First-principles data

Cd2Zn2Se3Te in Cm; Stillinger-Weber (force field); volume of the unit cell 424.5 Å³; number of formula units Z 2; volume per atom 26.53 Å³
Sc-Ti-Ni compound ScTi3Ni12 in Im-3m; r2SCAN; unit cell volume (Z = 2) 371.5 Å³
WSe2 (tungsten selenide) in R-3m; r²SCAN+D3(BJ); unit cell volume (hexagonal axes) 366.0 Å³; number of atoms in the cell 18
Pb2HfTiO6 (lead hafnium titanium oxide) in R3m; MACE-MPA-0 (machine-learned potential); unit cell volume (hexagonal axes) 411.8 Å³; number of formula units Z 3; volume per atom 13.73 Å³
pyrochlore Y2Ir2O7; PBEsol; unit-cell volume 1033 Å³; number of atoms in the cell 88; volume per atom 11.74 Å³
Ni5TlP (nickel thallium phosphide) in P4/mmm; OFR2; unit cell volume 86.24 Å³; number of formula units Z 1; volume per atom 12.32 Å³
Ni-Pt-Al compound NiPtAl6 in P-6m2; PBE; unit cell volume (8 atoms) 123.7 Å³; volume per atom 15.46 Å³
BaSi (barium silicide) in Cmcm; PBEsol; unit cell volume 243.9 Å³; number of atoms in the cell 8
Mg2NbCu3 in P4/mmm; PBEsol; unit cell volume (Z = 1) 88.57 Å³
Ti3NiSi3 (titanium nickel silicide) in C2/m; r2SCAN; cell volume 395.6 Å³; number of formula units Z 4
SrYAgS2Se in Cmcm; CAM-B3LYP; cell volume V (Z = 4) 601.8 Å³
hexagonal close-packed Ru; r²SCAN+rVV10; cell volume 26.83 Å³; number of atoms in the cell 2; volume per atom 13.42 Å³
Mn-Fe-Co-Ni compound MnFe2Co4Ni5 in Pmmm; PET-OMat-S (machine-learned potential); unit-cell volume 132.6 Å³; number of formula units Z 1; volume per atom 11.05 Å³
Ti3P-type Nb3Si in P42/n; MACE-MPA-0 (machine-learned potential); unit cell volume (Z = 8) 547.3 Å³; volume per atom 17.10 Å³
BaRuNiAs2 in I-4m2; r²SCAN+rVV10; volume of the unit cell (Z = 2) 202.6 Å³; volume per atom 20.26 Å³
Ba2SnSbSe5 in Cmc21; r²SCAN+rVV10; volume of the conventional unit cell (36 atoms) 1094 Å³; volume per atom 30.40 Å³
SrWO3 in Pm-3m; HSE06; cell volume V (5 atoms) 62.41 Å³
Ho8Mg5Ni6 in P4/mbm; r2SCAN; conventional cell volume 836.8 Å³; number of formula units Z 2
B-Ta2O5 in C2/c; SevenNet-0 (machine-learned potential); volume of the unit cell (28 atoms) 348.1 Å³
Y-Co-Ga compound Y2Co3Ga9 in Cmcm; PBE; unit cell volume 889.8 Å³; number of formula units Z 4; volume per atom 15.89 Å³
C30H18CuN2O8Re2S10 in P-1; r²SCAN+rVV10; cell volume 874.0 Å³; number of atoms in the cell 71
Na2AgF3 in Immm; PET-MAD-S 1.6 (machine-learned potential); volume of the unit cell (Z = 2) 158.6 Å³; volume per atom 13.22 Å³
luzonite AlGa3As4; PET-MAD-S 1.6 (machine-learned potential); unit cell volume 182.7 Å³; number of formula units Z 1
MoMn3Te4 (molybdenum manganese telluride) in P-43m; r2SCAN (remark: doubtful); unit cell volume (8 atoms) 235.9 Å³; volume per atom 29.48 Å³
Y2AgInTe4 (yttrium silver indium telluride) in R3m; r²SCAN+rVV10; unit cell volume (hexagonal axes) 777.4 Å³; number of atoms in the cell 24
PdFe in P-6m2; EAM (force field); unit cell volume 26.62 Å³; number of formula units Z 1
Zr4C3N in R-3m; PBEsol; volume of the unit cell (hexagonal axes) 301.0 Å³; number of formula units Z 3; volume per atom 12.54 Å³
NaAgLiSb (sodium silver lithium antimonide) in P63mc; HSE06; volume of the unit cell (Z = 2) 177.0 Å³; volume per atom 22.13 Å³
Ag3SbS4 in C2; r²SCAN+rVV10; unit cell volume (Z = 2) 370.4 Å³
Ce4O4Se3 in C2/m; r2SCAN; unit-cell volume (22 atoms) 441.8 Å³
Na2Sb2STe2Se in P1; PET-OMAD-S (machine-learned potential); unit cell volume 231.1 Å³; number of formula units Z 1
MgO in Fm-3m; r²SCAN+D4; conventional cell volume (8 atoms) 73.75 Å³; volume per atom 9.219 Å³